First-principles data

Formula, Symmetry, Functional, Electron mobility in the photodiode [cm² V⁻¹ s⁻¹], Photodiode hole mobility μh [cm² V⁻¹ s⁻¹]
In2HgO4, #227, AMSET (on r2SCAN's bands), 293.3, 2.4